Calculations on Ca$_{3}$SbBr$_{3}$ (Pm$\bar{3}$m) with r2SCAN+rVV10 yield a cell volume V of 223.2 Å³ and a number of formula units Z of 1.
With DFT-PBEsol, we obtain for Li$_{3}$PO$_{4}$ (I$\bar{4}$2m) a unit cell volume (16 atoms) of 154.0 Å³.
Calculations on V2WMn (P4/mmm) with DFT-r2SCAN yield a unit cell volume (Z = 1) of 55.72 Å³.
With r2SCAN+rVV10, we obtain for Cs3Pb2NpTe6 (C2/m) a cell volume V of 987.4 Å³ and a number of formula units Z of 2.
With PET-OMAD-S (machine-learned potential), we obtain for CO$_{2}$ (P4$_{2}$/mnm) (remark: doubtful: it relaxed to a cell whose proportions differ from the given one's by over 8%) a cell volume of 62.19 Å³ and a number of formula units Z of 2.
With DFT-r2SCAN, we obtain for NbNi2 (P63/mmc) a unit cell volume of 152.1 Å³ and a number of atoms in the cell of 12.
With MS-PBEl, we obtain for Mg$_{2}$ZnO$_{3}$ (Immm) a cell volume V (Z = 2) of 129.7 Å³.
Calculations on TaMoReS$_{6}$ (Cm) with r2SCAN+D3(BJ) yield a unit cell volume (Z = 2) of 326.1 Å³.
With DFT-PBEsol, we obtain for cubic InP (F$\bar{4}$3m) a volume of the unit cell of 203.2 Å³, a number of atoms in the cell of 8 and a volume per atom of 25.40 Å³.
Calculations on PbAg$_{2}$Se$_{2}$ (P$\bar{3}$m1) with vdW-DF2 yield a unit-cell volume of 140.5 Å³, a number of atoms in the cell of 5 and a volume per atom of 28.11 Å³.
With DFT-PBEsol, we obtain for Al$_{4}$P$_{3}$As (Amm2) a unit cell volume of 336.5 Å³ and a number of formula units Z of 2.
Calculations on elpasolite Cs$_{2}$KCrF$_{6}$ with DFT-r2SCAN yield a unit cell volume (Z = 4) of 726.4 Å³ and a volume per atom of 18.16 Å³.
Calculations on ZnCdC$_{2}$O$_{6}$ (R$\bar{3}$) with PBE+D3 yield a cell volume V (hexagonal axes) of 322.3 Å³ and a number of formula units Z of 3.
With rVV10, we obtain for Y$_{2}$C electride (R$\bar{3}$m) a cell volume V (hexagonal axes) of 208.2 Å³, a number of atoms in the cell of 9 and a volume per atom of 23.13 Å³.
Calculations on Zr2Ir2Al3Ga (Cm) with DFT-PBEsol yield a unit cell volume (16 atoms) of 266.8 Å³.
With TPSS, we obtain for fluorite-type PtAl$_{2}$ (Fm$\bar{3}$m) a cell volume (12 atoms) of 207.8 Å³ and a volume per atom of 17.32 Å³.